Calculated properties

- (C5H6N5)2Cl2·H2O (space group P2/c), wavelength: 589: HSE06 with independent particles, at 589 nm index of refraction at λ = 589 nm (HSE06, if hν is below the direct bandgap) 1.78, 589 nm birefringence with the HSE06 hybrid functional (if the photon energy is less than the direct gap) 0.287
- InSb2Se (space group C2/m): HSE06 + SOC smallest principal electron effective mass 0.14 mₑ, maximum electron effective mass m*e,max over all directions 0.74 mₑ, electron DOS mass mde 0.34 mₑ, electron effective density of states (Nc) at 300 K 4.9e+18 cm^-3, mh* 0.32 mₑ, hole effective mass along the lightest direction 0.13 mₑ
- PbVO3Cl (space group Pnma), electrons as charge carriers: r²SCAN + SOC Seebeck coefficient at 900 K and a carrier concentration of 1e+18 cm⁻³ -768 uV/K, Seebeck coefficient at 900 K and a carrier concentration of 1e+19 cm⁻³ -569 uV/K, Seebeck coefficient at 900 K and a carrier concentration of 1e+20 cm⁻³ -371 uV/K, Seebeck coefficient at 900 K and a carrier concentration of 1e+21 cm⁻³ -170 uV/K
- Cs3NaMg2Pb2 (space group Pm): r²SCAN E above hull 46 meV per atom, cohesive energy per atom 1.72 eV/atom, theoretical density 3.98 g cm⁻³, SOC-corrected formation energy -0.221 eV/atom
- ordered Ta0.5Nb0.5Co2Al3 (space group I4/mmm), biaxial ε∥ = -1%, (100) plane: PET-OMAD-S (machine-learned potential) lowest zone-center optical phonon frequency (negative if imaginary) 119.7 cm-1
- Chevrel-phase TlMo6Se8: r²SCAN modulus of rigidity (G) 19.1 GPa, elastic modulus (E) 50.1 GPa, Poisson's ratio (μ) 0.31, theoretical density 7.02 g cm⁻³, bulk modulus of elasticity 43.1 GPa, universal anisotropy factor AU 2.5
- C14H22Cl4N2NiO10 (space group P-1): r²SCAN+rVV10 mean atoms-in-molecules (AIM) basin volume for N 11.5 Å^3, mean atoms-in-molecules (AIM) basin volume for H 4.7 Å^3, mean atoms-in-molecules (AIM) basin volume for Ni 8.8 Å^3, mean atoms-in-molecules (AIM) basin volume for C 8.1 Å^3, mean atoms-in-molecules (AIM) basin volume for O 16.3 Å^3, mean atoms-in-molecules (AIM) basin volume for Cl 28.7 Å^3
- Ge(TeO3)2 (space group P21/c): r²SCAN explicit (electron-phonon) part of the temperature derivative of the energy gap at 300 K -1.04 meV/K, band gap ZPR at fixed lattice parameters -544 meV, constant-volume vibrational band-gap renormalisation at 300 K -724 meV